DFT results

Calculations on Sc2AlSi2 [Immm] (wavelength: 633, thickness: 10) with PBEsol, for the best-conducting or the mean polarisation yield an energy of the lowest plasmon for the best-conducting or the mean polarisation of 15.69 eV.